Simulation summary

Within r2SCAN, Pb5Ru8O26 (space group R-3m, no. 166) is found to have a total magnetic moment of 0.00 μB per formula unit.